DFT-r2SCAN predicts that the lithium manganese gallium nitride LiMn2GaN (#123) has a site magnetic moment (max.) of 2.97 μ_B, a magnetization of 0.00 T, an absolute spin polarisation at the Fermi level of 0.0 % and an energetic preference for ferromagnetism over the lowest-lying alternative ordering of -87 meV per magnetic atom.
DFT-r2SCAN gives Cs2PoSe2 (#71) an electronic contribution to the dielectric constant of 6.29, a frequency of the lowest-lying optic mode at the zone centre of 31 1/cm, a highest phonon frequency at Γ with the non-analytical term correction of 167 1/cm and a mean infrared-active phonon frequency of 57 1/cm.